First-principles data

When cubic CaF<sub>2</sub> is calculated with optB88-vdW, the unit-cell volume is 162.5 Å³ and the number of atoms in the cell is 12.
When Sc<sub>2</sub>HfVO (P4/mmm, #123) is calculated with PBEsol (remark: not the ground state), the unit cell volume (Z = 1) is 81.14 Å³ and the volume per atom is 16.23 Å³.
When Rb<sub>2</sub>KCoF<sub>6</sub> (P4/m, #83) is calculated with r²SCAN+U, the conventional cell volume (Z = 2) is 335.4 Å³.
We ran r2SCAN on Mg2PdGaO6 (R3) and found that its cell volume V (hexagonal axes, Z = 3) is 303.9 Å³.